DFT results

compound  space group  theory  volume of the conventional unit cell (Z = 1) [Å³]  volume per atom [Å³]
ZnBiO2Cl  P4mm  DFT-r2SCAN  89.60  17.92